Simulation summary

## lithium hydride (LiH) in F-43m
r2SCAN+rVV10 results
structural energy difference, rocksalt (RS) minus this structure: -55 meV atom⁻¹